DFT results

| Formula | Space group | Theory | Result |
|---|---|---|---|
| UB6O12 | P-1, No. 2 | DFT (r2SCAN) | unit-cell volume 476.1 Å³; number of atoms in the cell 38; volume per atom 12.53 Å³ |
| SnSH2 | Cm, No. 8 | DFT (LDA) | volume of the conventional unit cell 152.0 Å³; number of atoms in the cell 8 |
| Zn2CdSTe2 | Cm, No. 8 | PET-MAD-S 1.6 (machine-learned potential) | unit cell volume 329.1 Å³; number of formula units Z 2; volume per atom 27.42 Å³ |
| lithium monouranate | C2/m, No. 12 | DFT (r2SCAN) | conventional cell volume (Z = 2) 176.1 Å³ |
| AlAu2Mg | I4/mmm, No. 139 | optPBE-vdW | volume of the unit cell (Z = 2) 138.7 Å³ |
| TiRh2 | P2/m | r2SCAN+rVV10 | unit cell volume (Z = 2) 84.59 Å³ |
| trigonal barium silicide | P-3m1, No. 164 | PBEsol+D3(BJ) | unit cell volume 70.98 Å³; number of atoms in the cell 3; volume per atom 23.66 Å³ |
| Al4NP2As | Pm, No. 6 | GFN1-xTB (tight binding) | unit cell volume (8 atoms) 152.2 Å³; volume per atom 19.03 Å³ |
| La3CBi | Pm-3m | SOGGA | unit cell volume (5 atoms) 135.1 Å³ |
| MgLaCu2 | Fm-3m | HISS | unit cell volume (16 atoms) 337.5 Å³ |
| MgPuSbI | R-3m, No. 166 | r2SCAN+rVV10 | volume of the unit cell (hexagonal axes, Z = 6) 801.1 Å³ |
| In9CeCa2 | I4/mmm, No. 139 | SevenNet-l3i5 (machine-learned potential) | cell volume (48 atoms) 1262 Å³ |